Calculations on cubic GaP(110) on a cubic SiC₂N₄(110) substrate with r2SCAN+rVV10 yield a work of separation of 0.248 J/m², a shortest interatomic distance across the interface of 1.81 Å and an interface dipole barrier of 0.347 eV. With r2SCAN+rVV10, we obtain for C₂₀H₃₂Cl₉In₃P₄ in P1 a C45 of 0.0 GPa, a C46 of 0.7 GPa and a C56 of -0.5 GPa. Calculations on Cr2F5 in C2/c with Boltzmann equation in r2SCAN+U yield a fraction of the lattice thermal conductivity from wave-like tunneling at 300 K in r2SCAN with a Hubbard U correction of 15.31 % and a mean phonon Γ/ω (r2SCAN+U, 300 K) of 3.4 %. With r2SCAN with HSE06 band edges, we obtain for N on O's site in LiCuO in I4/mmm (in the growth that favours it most) a formation energy (EF = Eg/2) of 3.10 eV. With r2SCAN meta-GGA, we obtain for Ca2AgZn4Si3 in P-4m2 a cell volume per atom of 18.2 Å3/atom. Calculations on Be4B6O12Se in I-43m with r2SCAN meta-GGA yield a linear pressure coefficient of Eg of 55.1 meV/GPa, a computed volumetric deformation potential of the energy gap of -11.3 eV, a computed direct band gap deformation potential ∂Eg,dir/∂ln V of -11.3 eV and a bulk modulus of elasticity of 204 GPa. Calculations on Ag₂CuMo₂ in I4mm with DFT (PBEsol) (remark: without LO-TO splitting) yield a highest phonon wavenumber at q = 0 (without LO–TO splitting) of 228 cm^-1. With r2SCAN+rVV10, we obtain for LaScTe₄Y₂ in P2/m an ε2 at 3 eV excluding the intraband (Drude) term of 2.8 and an ε2 at 5 eV excluding the intraband (Drude) term of 8.6. Calculations on C₁₀H₁₈O₆ in P2₁/c with r2SCAN+rVV10 yield a number of electrons in occupied 2p states per C atom of 2.7, a barycentre of the filled part of the C 2p band referenced to the valence band edge Ev of -4.59 eV, a number of electrons in occupied 1s states per H atom of 0.6, a barycentre of the filled part of the H 1s band referenced to the valence band edge Ev of -4.95 eV, a number of electrons in occupied 2p states per O atom of 4.8 and a barycentre of the filled part of the O 2p band referenced to the valence band edge Ev of -3.48 eV. With r2SCAN meta-GGA, we obtain for CaMo2Ge2C in P4/mmm an ε2 at 3 eV excluding the intraband (Drude) term of 14 and an ε2 at 5 eV excluding the intraband (Drude) term of 8.5. Calculations on AuNi₂Pd₆ in C2/m with r2SCAN meta-GGA yield an absolute value of the spin moment μS at the Ni site (SOC included) of 1.18 Bohr magnetons, an absolute value of the spin moment μS at the Pd site (SOC included) of 0.23 Bohr magnetons and a total spin magnetization with SOC of 3.55 μB per formula unit. Calculations on Fe₃Ni₂Pt in P3m1 with DFT (PBEsol) yield a wavenumber of the lowest-lying optical phonon at the Brillouin zone centre (negative if imaginary) of -49.87 cm^-1. With r2SCAN meta-GGA, we obtain for LaTbOs2P2O2 in P4mm a cell volume per atom of 16.6 Å3/atom. With r2SCAN, from the Fermi surface, we obtain for NdSbTe₄ in P4/nmm a direction-averaged plasma frequency of 6.64 eV. Calculations on MoS₆V₃ in P6₃22 with r2SCAN meta-GGA yield a formation energy per atom of -1.02 eV atom⁻¹. Calculations on GeNb in P6₃/mmc (on the lattice of HfGe) with rSCAN yield a mean density of states in a window of roughly ±0.2 eV centred on EF of 0.996 states/eV per atom and a Fermi-surface average of vF of 4.186 10⁵ m/s. With r2SCAN+rVV10, we obtain for C10H8CdN2O2S2 in P21/c a formation energy per atom of -0.07 eV atom⁻¹. Calculations on TiB₂/AlN(10-10) with r2SCAN with HSE06 band edges (remark: this method failed its lab check) yield a barrier height ΦBn of 2.53 eV and a barrier height ΦBp of 3.08 eV. With r2SCAN meta-GGA, we obtain for Ga₃LaRh in I4mm (remark: metallic, and in good metals electrons carry most of the heat) a ratio of bulk modulus to shear modulus of 2.80, a longitudinal speed of sound of 4.23 km/s, a shear wave velocity of 2.08 km/s, an average speed of sound of 2.34 km/s, a Debye temperature of 258 K and a lower limit of lattice thermal conductivity of 0.64 W/m·K. With r2SCAN meta-GGA, we obtain for Ca₂CuZn₃ in R-3m a c-axis resistivity–mean free path product of 14.44 10⁻¹⁶ Ω m². Calculations on negative charge carriers (e⁻) in Al₅W in P6₃22 with HSE06 + SOC yield a 300 K Seebeck coefficient when doped to 1e+18 carriers per cubic centimeter of 0 uV/K, a 300 K Seebeck coefficient when doped to 1e+19 carriers per cubic centimeter of 0 uV/K, a 300 K Seebeck coefficient when doped to 1e+20 carriers per cubic centimeter of 0 uV/K and a 300 K Seebeck coefficient when doped to 1e+21 carriers per cubic centimeter of -2 uV/K. Calculations on Na2Cu5Ge4O14 in P-1 with r2SCAN+U yield a formation energy per atom of -1.49 eV atom⁻¹. With DFT (PBEsol), we obtain for MgP2 in I4122 an elastic stiffness constant C13 of 35.98 GPa, an elastic stiffness constant C33 of 102.0 GPa, an elastic stiffness constant C44 of 28.85 GPa and a Hill-averaged Poisson ratio of 0.312. Calculations on AgSnZn in F-43m with SCAN+rVV10 yield a mean density of states in a window of roughly ±0.2 eV centred on EF of 0.324 states/eV per atom and a Fermi-surface average of vF of 11.83 10⁵ m/s.